Calculated properties

Compound; Space group; Method; Average imaginary part of the interband relative permittivity (800–2500 nm)
tetragonal Ag5Au3; No. 119; r2SCAN; 21
LaYRhGe; Amm2; r2SCAN; 20
Sr2Zn3InSn4; P-4m2; r2SCAN; 15
tetragonal ordered SrCu2As0.5P1.5; No. 115; r2SCAN; 14
tetragonal Ti2Co2Pt; No. 127; r2SCAN; 44
ScNiRhPd; Pmmm; r2SCAN; 30
orthorhombic Ba2Pd2Bi3; No. 63; r²SCAN+rVV10; 27
Mg8IrBi2; C2/m; r2SCAN; 32